Computed values

According to r²SCAN, Hf2FeIr (P4/mmm, no. 123) has an EFG asymmetry parameter η at the Hf site of 0.00, a principal component of the electric field gradient at the iron site of 2.11 ×10²¹ V/m² and an EFG asymmetry parameter η at the Fe site of 0.00.

According to r²SCAN+U, quadruple perovskite TmCu3Mn4O12 (Im-3) has an EFG asymmetry parameter η at the Mn site of 0.00, a Mn NQCC (absolute value) of 11.4 MHz, a highest-frequency Mn NQR line of 3.41 MHz, a principal component of the electric field gradient at the oxygen site of -7.77 ×10²¹ V/m², an EFG asymmetry parameter η at the O site of 0.89 and an O NQCC (absolute value) of 4.81 MHz.

According to r²SCAN, AuHfN (Pmmn, no. 59) has an EFG asymmetry parameter η at the Hf site of 0.35, a principal component of the electric field gradient at the nitrogen site of 1.02 ×10²¹ V/m² and an EFG asymmetry parameter η at the N site of 0.26.

According to r²SCAN, Ti2PdC (P63/mmc, no. 194) has an EFG asymmetry parameter η at the C site of 0.00.

At the r²SCAN+U level, Rb4SrMn3F12 (Im-3m, no. 229) shows an EFG asymmetry parameter η at the Mn site of 0.00, a Mn NQCC (absolute value) of 31.3 MHz and a highest-frequency Mn NQR line of 9.39 MHz.

At the r²SCAN level, AgCuHgGeS4 (I-4, no. 82) shows an EFG asymmetry parameter η at the Ag site of 0.00, a principal component of the electric field gradient at the copper site of -2.01 ×10²¹ V/m², an EFG asymmetry parameter η at the Cu site of 0.00, a Cu NQCC (absolute value) of 10.7 MHz and a highest-frequency Cu NQR line of 5.34 MHz.

According to r²SCAN+U, quadruple perovskite NaCu3Ru4O12 has an EFG asymmetry parameter η at the Ru site of 0.00, a Ru NQCC (absolute value) of 10.2 MHz, a highest-frequency Ru NQR line of 3.05 MHz, a principal component of the electric field gradient at the oxygen site of -8.78 ×10²¹ V/m², an EFG asymmetry parameter η at the O site of 0.44 and an O NQCC (absolute value) of 5.43 MHz.

According to r²SCAN+rVV10, BaRuB (P4/nmm, no. 129) has an EFG asymmetry parameter η at the B site of 0.00.

At the r²SCAN level, Y5Cu2Sn (I4/mcm) shows an EFG asymmetry parameter η at the Sn site of 0.00.

According to r²SCAN, Pt5SiBi (P4/mmm) has an EFG asymmetry parameter η at the Si site of 0.00, a principal component of the electric field gradient at the bismuth site of 23.4 ×10²¹ V/m², an EFG asymmetry parameter η at the Bi site of 0.00, a Bi NQCC (absolute value) of 239 MHz and a highest-frequency Bi NQR line of 39.8 MHz.

At the r²SCAN level, TaNiIrGa (I-4m2, no. 119) shows an EFG asymmetry parameter η at the Ta site of 0.00, a principal component of the electric field gradient at the nickel site of -4.88 ×10²¹ V/m² and an EFG asymmetry parameter η at the Ni site of 0.00.

According to r²SCAN, WRh6Pt2 (C2/m, no. 12) has an EFG asymmetry parameter η at the W site of 0.15.